Simulation summary

We ran DFT-r2SCAN on Ca3Cu7Al2 (#166) and found that its states at the Fermi level is 0.38 per eV per atom.

We ran DFT-r2SCAN on RuO2 (P42/mnm) (at 300 K) and found that its cubic forces at classical thermal displacements percent of harmonic is 14, its four phonon percent of heat carrying phonons scattering is 3 and its tunnelling percent of conductivity is 0.00.

We ran DFT-r2SCAN on Sc2Cu2Sn (#65) and found that its states at Fermi level with spin-orbit coupling is 0.80 per eV per atom.

When TaNiPt (#40) is calculated with DFT-r2SCAN, the shear modulus is 80.7 GPa, the Young's modulus is 219 GPa, the Poisson ratio is 0.35, the density is 16.5 g/cm³, the hydrostatic bulk modulus is 249 GPa and the universal anisotropy index is 1.5.

When Nb12IrPt3 (Pmmm) is calculated with DFT-r2SCAN, the resistivity times mean free path along worst axis is 20.8 ×10⁻¹⁶ Ω m².

When Na3MoF6 (#14) is calculated with r²SCAN+U, the distance to the next valence band of its spin is 0.00 eV.

We ran DFT-HSE06 on LaAgSe2 (#19) and found that its theoretical band gap is 2.38 eV.

When Ca3Ag9Al2 (#71) is calculated with DFT-r2SCAN, the permittivity at 633 nm (ε1) is -17 and the permittivity at 633 nm (ε2) is 11.

When Ca2Cu5Zn12 (#166) is calculated with DFT-r2SCAN, the mean Bader charge (Ca) is 1.38 e, the mean Bader charge (Cu) is -0.25 e and the mean Bader charge (Zn) is -0.12 e.

When TaPtAl (#216) is calculated with DFT-r2SCAN, the largest longitudinal e is 0.40 C/m², the largest longitudinal d is 1.9 pC/N, the largest shear d is 3.3 pC/N, the size of hydrostatic d is 0.0 pC/N, the largest longitudinal g is 8.2 mV m/N and the largest thickness coupling k2 is 0.2 %.

We ran DFT-HSE06 on a neutral Te vacancy (site 2 of 3) in Mo2STe3 (P3m1) (24-atom cell) and found that its theoretical widest gap near the Fermi level is 0.464 eV and its theoretical gap between filled and empty levels is 0.464 eV.

When non-crystalline Ti-Ta-Ba-O (cation ratio Ti:Ta:Ba = 45:38:17) is calculated with r²SCAN+rVV10 (remark: a learned potential made the glass), the harmonic heat capacity (500 K) is 0.457 J/(g K) and the harmonic heat capacity (600 K) is 0.473 J/(g K).

We ran DFT-r2SCAN on CaNi2Ga2 (#129) and found that its interband ε2 (3 eV) is 7.8 and its interband ε2 (5 eV) is 5.0.

We ran DFT-r2SCAN on Zr2CoPd (#12) and found that its bulk modulus is 139 GPa.

We ran r²SCAN+rVV10 on BaCuBr4 (I-4m2) and found that its electron density of states mass is 8.6 m_e, its effective density of conduction states at 300 K is 6.3e+20 per cm³, its distance to the next conduction band of its spin is 2.61 eV, its hole mass is 2.2 m_e, its hole density of states mass is 5.4 m_e and its effective density of valence states at 300 K is 3.2e+20 per cm³.

We ran DFT-r2SCAN on a (10-10)-oriented KScSiO4 surface (#159) and found that its surface ionization energy is 4.96 eV.